Simulation summary

| Compound | Method | Result |
|---|---|---|
| P21/c Pt5Se4(001) on R3m BaTiO3(11-20) | r2SCAN+rVV10 | shortest distance across 2.19 Å; interface dipole 0.83 eV |
| P6/mmm SrPd5(10-10) on P42/mnm TiO2(101) | r2SCAN+rVV10 | shortest distance across 2.27 Å; interface dipole -1.77 eV |
| Fm-3m Pt(110) on F-43m VFeSb(110) | r2SCAN+rVV10 | shortest distance across 2.47 Å; interface dipole 1.09 eV |
| P21/c MoO2(10-1) on P63mc MgTe(10-10) | r2SCAN+rVV10 | shortest distance across 1.92 Å; interface dipole -0.844 eV |
| F-43m AlAs(100) on P-4m2 Ga2AsP(001) [zincblende (100)], fit 4 | r2SCAN+rVV10 | shortest distance across 2.37 Å; interface dipole -0.11 eV |
| SiO2 (101) (I-42d)/rhombohedral IrF3 (0001) stack | r2SCAN+rVV10 | shortest distance across 1.59 Å |
| tetragonal NbAs (001)/L12 VRh3 (100) stack | r2SCAN+rVV10 | shortest distance across 2.31 Å; contact potential -0.73 eV |
| cubic BaS (100)/orthorhombic BaAu2P4 (001) stack, fit 2 | r2SCAN+rVV10 | shortest distance across 2.26 Å |
| orthorhombic W2C (010)/tetragonal TeO2 (100) stack | r2SCAN+rVV10 | shortest distance across 1.87 Å; interface dipole 0.36 eV |
| rhombohedral Zr3O (0001)/benitoite-type BaTiSi3O9 (11-20) stack | r2SCAN+rVV10 | shortest distance across 2.17 Å; interface dipole -0.19 eV |
| rhombohedral Ni3Se2 (10-11)/orthorhombic MoO3 (100) stack | r2SCAN+rVV10 | shortest distance across 1.90 Å; interface dipole -1.97 eV |
| cubic YMg (110)/tetragonal PbTiO3 (100) stack | r2SCAN+rVV10 | shortest distance across 2.02 Å; interface dipole 0.10 eV |
| P6/mmm BaAg5(10-10) on R-3m GeSb2Te4(0001) | r2SCAN+rVV10 | shortest distance across 2.72 Å |
| Fm-3m NiSi2(110) on P63mc ZnO(11-20), fit 3 | r2SCAN+rVV10 | shortest distance across 1.75 Å; interface dipole 0.225 eV |
| hexagonal Co (0001)/hexagonal BN (0001) stack | r2SCAN+rVV10 | shortest distance across 2.15 Å; interface dipole 1.53 eV |
| orthorhombic antiperovskite Ba3GeO (010)/cubic Cu3NbS4 (100) stack | r2SCAN+rVV10 | shortest distance across 1.83 Å |